First-principles data

[r²SCAN+rVV10 with HSE06 band edges] La₄O₄Se₃(110) [Amm2] on top of neodymium oxyselenide (01-11) [P-3m1] (remark: 4f levels left out): valence-band offset (La₄O₄Se₃ minus Nd₂O₂Se) = 0.36 eV, conduction-band offset (La₄O₄Se₃ minus Nd₂O₂Se) = -0.40 eV
[r2SCAN meta-GGA] Gd₃TaO₇ (space group P-1, triclinic): nearest-neighbour bond length d(Ta–O) = 1.97 Å, nearest-neighbour bond length d(Gd–O) = 2.22 Å
[r²SCAN with HSE06 band edges] Cd₂ZnS₃ (space group Imm2, orthorhombic), S_Zn: ZPL energy for electron capture by the +1 charge state = 1.48 eV, reorganisation energy λ for electron capture by a centre of charge +1 = 0.64 eV, mean phonon energy Eph for capture of an electron by the +1 charge state = 21 meV, lower bound on the electron–phonon coupling strength (Huang–Rhys S) for electron capture at defect charge +1 = 30.6, classical NMP barrier (e⁻ capture, initial charge state +1) = 0.27 eV, luminescence band maximum for radiative capture of an electron by the defect with charge +1 = 0.84 eV
[rev-vdW-DF2] Mo₃SSe₅ (space group Cm, monoclinic): average volume per atom = 20.1 Å³ per atom
[HSE06 hybrid DFT] Ac₂MgCoO₆ (space group Fm-3m, cubic): computed E_gap = 2.84 eV
[r2SCAN meta-GGA] CaTiO₃ (space group R-3, rhombohedral): Ti 3d PDOS per atom integrated over occupied states = 2.0, barycentre of the filled part of the Ti 3d band referenced to the valence band edge Ev = -2.53 eV, O 2p PDOS per atom integrated over occupied states = 5.1, barycentre of the filled part of the O 2p band referenced to the valence band edge Ev = -1.67 eV
[r²SCAN+rVV10 shifted to the HSE06 gap] C₇H₄N₃OTl (space group P-1, triclinic): RI at 589 nm (vibration direction 24° from a) = 1.71, 589 nm refractive index for polarization 34° off the c-axis = 2.13, refractive index n at 50° from [010] (λ = 589 nm) = 2.45
[r2SCAN meta-GGA] AgPdF₃ (space group P2₁/m, monoclinic), at 300 K: heat-carrier mean free path (median) = 3.1 nm, median phonon group velocity (heat-carrying modes) = 1.8 km s⁻¹, median lifetime of the phonons responsible for heat conduction = 2.0 ps
[r²SCAN+rVV10] Ca₂AuSb (space group P4/mmm, tetragonal): modulus of the antimony nuclear quadrupole coupling e²Qq/h = 87.8 MHz, highest pure quadrupole resonance frequency of antimony = 26.3 MHz
[DFT (PBEsol)] Ta₆PdSb (space group Cmcm, orthorhombic): net spin moment = 0.00 μ_B/atom
[HSE06 hybrid DFT] V6MnCo (space group Cmmm), +1.5% biaxial strain in the (010) plane, other dimensions held: DOS near EF (about ±0.4 eV) = 0.678 states/eV per atom, strain-induced change in total energy = 9.386 meV per atom, mean in-plane stress σ∥ (positive = tensile) = 7.962 GPa
[DFT (PBEsol)] hawleyite (CdS) (remark: doubtful): mean high-frequency relative permittivity = 6.470, long-wavelength index of refraction (isotropic average) = 2.544 [experimental value: electronic permittivity = 5.27 (zincblende), refractive index = 2.5 (hawleyite, at 589 nm)]
[r²SCAN+U] KNaUF₆ (space group P-3, trigonal): mean Bader effective charge QB of K = 0.90 e, mean Bader effective charge QB of Na = 0.91 e, mean Bader effective charge QB of U = 2.91 e, mean Bader effective charge QB of F = -0.79 e
[r2SCAN meta-GGA] Nb₄RhPt₃ (space group P4/mmm, tetragonal): nearest-neighbour bond length d(Nb–Rh) = 2.78 Å, Nb–Nb nearest-neighbor distance = 2.81 Å, Pt–Pt nearest-neighbor distance = 2.81 Å
[r2SCAN meta-GGA] ScMnGa (space group Imma, orthorhombic): Sc 3d PDOS per atom integrated over occupied states = 1.9, Sc 3d-band center vs. EF (occupied states) = -1.47 eV, Mn 3d PDOS per atom integrated over occupied states = 5.6, Mn 3d-band center vs. EF (occupied states) = -2.93 eV, Ga 4s PDOS per atom integrated over occupied states = 1.2, Ga 4s-band center vs. EF (occupied states) = -6.84 eV
[r²SCAN+rVV10] Mn₅Fe (space group P1, triclinic): computed E_gap = 0.00 eV